r2SCAN meta-GGA predicts that LiCoPdF6 (No. 102) has a unit cell volume (Z = 2) of 208.3 Å³.
TPSS gives TiN a unit cell volume of 76.51 Å³ and a number of atoms in the cell of 8.